{"formula": "Ba2Ag5Al3", "sg": "Ibam", "xc": "DFT (r2SCAN)", "mean Bader charge (Ba) [e]": 1.26, "mean Bader charge (Ag) [e]": -0.94, "mean Bader charge (Al) [e]": 0.73}
{"formula": "Ir2Te3", "sg": "R-3c", "xc": "DFT (r2SCAN)", "mean Bader charge (Ir) [e]": -0.34, "mean Bader charge (Te) [e]": 0.23}
{"formula": "Hf3Mn4P4", "sg": "Immm", "xc": "DFT (r2SCAN)", "mean Bader charge (Hf) [e]": 1.61, "mean Bader charge (Mn) [e]": 0.35, "mean Bader charge (P) [e]": -1.56}
{"formula": "ZrCu2P2", "sg": "Cmcm", "xc": "DFT (r2SCAN)", "mean Bader charge (Zr) [e]": 1.75, "mean Bader charge (Cu) [e]": 0.06, "mean Bader charge (P) [e]": -0.94}
{"formula": "TaMoC", "sg": "P4/nmm", "xc": "DFT (r2SCAN)", "mean Bader charge (Ta) [e]": 1.81, "mean Bader charge (Mo) [e]": 0.11, "mean Bader charge (C) [e]": -1.93}
{"formula": "MnFeCo2", "sg": "Imm2", "xc": "DFT (r2SCAN)", "mean Bader charge (Mn) [e]": 0.41, "mean Bader charge (Fe) [e]": 0.16, "mean Bader charge (Co) [e]": -0.28}
{"formula": "Ba3GaAs", "sg": "C2/m", "xc": "r²SCAN+rVV10", "mean Bader charge (Ba) [e]": 1.02, "mean Bader charge (Ga) [e]": -1.20, "mean Bader charge (As) [e]": -1.84}
{"formula": "C13H18O2S5", "sg": "C2/c", "xc": "r²SCAN+rVV10", "mean Bader charge (C) [e]": 0.04, "mean Bader charge (H) [e]": 0.03, "mean Bader charge (O) [e]": -1.20, "mean Bader charge (S) [e]": 0.27}
{"formula": "C12H11N3OS", "sg": "P-1", "xc": "r²SCAN+rVV10", "mean Bader charge (C) [e]": 0.22, "mean Bader charge (H) [e]": 0.11, "mean Bader charge (O) [e]": -1.24, "mean Bader charge (N) [e]": -0.99, "mean Bader charge (S) [e]": 0.27}
{"formula": "LaZrNi2", "sg": "P4/mmm", "xc": "DFT (r2SCAN)", "mean Bader charge (La) [e]": 1.07, "mean Bader charge (Zr) [e]": 1.44, "mean Bader charge (Ni) [e]": -1.25}
{"formula": "Ti6ON2", "sg": "P-31m", "xc": "DFT (r2SCAN)", "mean Bader charge (Ti) [e]": 0.87, "mean Bader charge (O) [e]": -1.46, "mean Bader charge (N) [e]": -1.87}
{"formula": "MgV3O4F4", "sg": "Pm", "xc": "r²SCAN+U", "mean Bader charge (Mg) [e]": 1.80, "mean Bader charge (V) [e]": 2.06, "mean Bader charge (O) [e]": -1.16, "mean Bader charge (F) [e]": -0.84}
{"formula": "NdFe3(BO3)4", "sg": "R32", "xc": "r²SCAN+U", "mean Bader charge (Nd) [e]": 2.30, "mean Bader charge (Fe) [e]": 2.02, "mean Bader charge (B) [e]": 2.42, "mean Bader charge (O) [e]": -1.51}
{"formula": "SrCaAu4Sn2", "sg": "R-3m", "xc": "DFT (r2SCAN)", "mean Bader charge (Sr) [e]": 1.43, "mean Bader charge (Ca) [e]": 1.40, "mean Bader charge (Au) [e]": -0.88, "mean Bader charge (Sn) [e]": 0.34}
{"formula": "Sc5In", "sg": "Cm", "xc": "DFT (r2SCAN)", "mean Bader charge (In) [e]": -1.87}
{"formula": "Ba4In3Ge", "sg": "Pmm2", "xc": "DFT (r2SCAN)", "mean Bader charge (Ba) [e]": 1.17, "mean Bader charge (In) [e]": -1.06, "mean Bader charge (Ge) [e]": -1.51}
{"formula": "CaFe2P2", "sg": "I4/mmm", "xc": "DFT (r2SCAN)", "mean Bader charge (Ca) [e]": 1.45, "mean Bader charge (Fe) [e]": 0.42, "mean Bader charge (P) [e]": -1.14}
{"formula": "C10H8N2OS2", "sg": "P-1", "xc": "r²SCAN+rVV10", "mean Bader charge (C) [e]": 0.06, "mean Bader charge (H) [e]": 0.08, "mean Bader charge (O) [e]": -1.17, "mean Bader charge (N) [e]": -0.51, "mean Bader charge (S) [e]": 0.50}
{"formula": "CuSe2Br", "sg": "P21/c", "xc": "r²SCAN+rVV10", "mean Bader charge (Cu) [e]": 0.51, "mean Bader charge (Se) [e]": 0.01, "mean Bader charge (Br) [e]": -0.54}
{"formula": "PtAu2In6", "sg": "Immm", "xc": "DFT (r2SCAN)", "mean Bader charge (Pt) [e]": -1.34, "mean Bader charge (Au) [e]": -1.15, "mean Bader charge (In) [e]": 0.61}
{"formula": "Y3Ni7Ge4", "sg": "C2/m", "xc": "DFT (r2SCAN)", "mean Bader charge (Y) [e]": 1.69, "mean Bader charge (Ni) [e]": -0.42, "mean Bader charge (Ge) [e]": -0.53}
{"formula": "Rb4ThPu3Se8", "sg": "R-3m", "xc": "r²SCAN+rVV10", "mean Bader charge (Rb) [e]": 0.79, "mean Bader charge (Th) [e]": 2.23, "mean Bader charge (Pu) [e]": 1.66, "mean Bader charge (Se) [e]": -1.29}
{"formula": "Mn2AlO6", "sg": "P-31m", "xc": "r²SCAN+U", "mean Bader charge (Mn) [e]": 2.04, "mean Bader charge (Al) [e]": 2.60, "mean Bader charge (O) [e]": -1.11}
{"formula": "PdV2Se6", "sg": "C2/m", "xc": "r²SCAN+rVV10", "mean Bader charge (Pd) [e]": 0.13, "mean Bader charge (V) [e]": 1.39, "mean Bader charge (Se) [e]": -0.49}
{"formula": "SrPa4O10", "sg": "I4/mmm", "xc": "DFT (r2SCAN)", "mean Bader charge (Sr) [e]": 1.62, "mean Bader charge (Pa) [e]": 2.84, "mean Bader charge (O) [e]": -1.30}
{"formula": "SrMgPdGe2", "sg": "I-4m2", "xc": "DFT (r2SCAN)", "mean Bader charge (Sr) [e]": 1.37, "mean Bader charge (Mg) [e]": 1.56, "mean Bader charge (Pd) [e]": -0.84, "mean Bader charge (Ge) [e]": -1.04}
{"formula": "NpTeO6", "sg": "R-3", "xc": "DFT (r2SCAN)", "mean Bader charge (Np) [e]": 2.96, "mean Bader charge (Te) [e]": 3.52, "mean Bader charge (O) [e]": -1.08}
{"formula": "TmScO2Te", "sg": "P21/m", "xc": "DFT (r2SCAN)", "mean Bader charge (Tm) [e]": 2.08, "mean Bader charge (Sc) [e]": 2.00, "mean Bader charge (O) [e]": -1.39, "mean Bader charge (Te) [e]": -1.29}
{"formula": "TlSmS2", "sg": "R-3m", "xc": "r²SCAN+rVV10", "mean Bader charge (Tl) [e]": 0.61, "mean Bader charge (Sm) [e]": 1.93, "mean Bader charge (S) [e]": -1.27}
{"formula": "Ca2Pd6BiSb", "sg": "C2/m", "xc": "DFT (r2SCAN)", "mean Bader charge (Ca) [e]": 1.41, "mean Bader charge (Pd) [e]": -0.48, "mean Bader charge (Bi) [e]": -0.01, "mean Bader charge (Sb) [e]": 0.08}
{"formula": "Ra2YNbO6", "sg": "Fm-3m", "xc": "DFT (r2SCAN)", "mean Bader charge (Ra) [e]": 1.61, "mean Bader charge (Y) [e]": 2.21, "mean Bader charge (Nb) [e]": 2.85, "mean Bader charge (O) [e]": -1.38}
{"formula": "Pa2CmO6", "sg": "P-3m1", "xc": "DFT (r2SCAN)", "mean Bader charge (Pa) [e]": 2.85, "mean Bader charge (Cm) [e]": 2.16, "mean Bader charge (O) [e]": -1.31}